{"compound": "Sr2GeI2", "space_group": "C2/m, monoclinic", "system": "temperature: 600, bands: hse06, doping: 19", "method": "r2SCAN's bands fitted to HSE06's (with spin-orbit coupling)", "bandgap of the input band structure (HSE06 with spin-orbit coupling, negative if the bands overlap) [eV]": 0.48}